r²SCAN run on CsCuO2 (Cmcm) finished: unit-cell volume (16 atoms) = 350.7 Å³
GGA-PBEsol run on Al2B2O (R-3m) finished: unit-cell volume (hexagonal axes) = 282.9 Å³, number of atoms in the cell = 30
r2SCAN+rVV10 run on VHBrCl6 (P1) finished: volume of the unit cell = 228.9 Å³, number of atoms in the cell = 9
GGA-PBEsol run on WMoN (I41md) finished: cell volume V = 142.2 Å³, number of atoms in the cell = 12, volume per atom = 11.85 Å³
r²SCAN run on Ag3Sb (Pmmn) finished: volume of the unit cell = 155.7 Å³, number of atoms in the cell = 8
r2SCAN+D3(BJ)-ATM run on Sc3Ti3Ru2Al4 (I4/mmm) finished: volume of the conventional unit cell = 396.6 Å³, number of formula units Z = 2
DFT-LDA run on Na2SrSbH (P4/mmm) finished: unit cell volume = 112.1 Å³, number of formula units Z = 1, volume per atom = 22.42 Å³
r²SCAN run on Sr4Pb4SiGe3 (Pm) finished: unit cell volume (12 atoms) = 353.1 Å³
DFT-LDA run on cubic BaZrO3 finished: cell volume V = 71.61 Å³, number of formula units Z = 1
SevenNet-0+D3(BJ) (machine-learned potential) run on Bi3SbS4Br4 (P1) finished: conventional cell volume = 323.5 Å³, number of atoms in the cell = 12, volume per atom = 26.96 Å³
GGA-PBEsol run on HgSnCl6 (R-3) finished: cell volume (hexagonal axes, 24 atoms) = 600.9 Å³
r²SCAN run on Y2ScN3 (P-3m1) finished: unit cell volume (Z = 1) = 81.36 Å³
r²SCAN run on InSnF3 (C2/m) finished: cell volume = 419.0 Å³, number of atoms in the cell = 20
GGA-PBEsol run on Ag5Cu3 (I4mm) finished: cell volume (16 atoms) = 235.4 Å³, volume per atom = 14.71 Å³
HSE run on NbTaCo3Ir (R3m) (remark: doubtful) finished: conventional cell volume (hexagonal axes) = 253.9 Å³, number of formula units Z = 3
r2SCAN+rVV10 run on PF5 (P63/mmc) finished: volume of the conventional unit cell = 149.6 Å³, number of formula units Z = 2
r²SCAN run on Be2SiS4 (I-42m) finished: cell volume = 239.1 Å³, number of atoms in the cell = 14
MS1 run on Cs2LiFeC6N6 (Fm-3m) finished: conventional cell volume = 1186 Å³, number of formula units Z = 4, volume per atom = 18.53 Å³
WC run on YScO3 (P21/m) finished: unit-cell volume (Z = 2) = 123.6 Å³
PET-OMat-S (machine-learned potential) run on L11 PtCu (R-3m) finished: unit-cell volume (hexagonal axes, 6 atoms) = 83.52 Å³
r²SCAN run on CaIr2As2 (P3221) finished: volume of the unit cell (Z = 3) = 298.5 Å³
GGA-PBEsol run on HfNb (Cmmm) finished: unit cell volume = 76.66 Å³, number of formula units Z = 2
r2SCAN+rVV10 run on MnInO4F2 (Cmme) finished: cell volume V = 661.8 Å³, number of formula units Z = 4
r2SCAN+U run on BaCo3V2O8(OH)2 (R-3m) finished: conventional cell volume (hexagonal axes, Z = 3) = 638.3 Å³, volume per atom = 11.82 Å³
GGA-PBEsol run on Au3VTe4 (P-43m) finished: conventional cell volume = 237.4 Å³, number of atoms in the cell = 8
r²SCAN run on Li3VS4 (Pmn21) finished: cell volume V (16 atoms) = 330.7 Å³
rev-vdW-DF2 run on WBi2 (I4/mcm) finished: cell volume = 300.3 Å³, number of formula units Z = 4
GGA-PBEsol run on RuNiCuAl3 (P3m1) finished: volume of the unit cell = 75.83 Å³, number of atoms in the cell = 6
MACE-MPA-0 (machine-learned potential) run on rock-salt ZnO finished: cell volume V (8 atoms) = 81.43 Å³
HSE run on Na3PSe4 (Pmn21) finished: unit cell volume = 485.5 Å³, number of atoms in the cell = 16
r²SCAN run on KInTe2 (I4/mcm) finished: conventional cell volume = 563.8 Å³, number of atoms in the cell = 16
HSE06+D3 run on K2EuSiSe5 (P21/c) finished: unit cell volume = 967.3 Å³, number of atoms in the cell = 36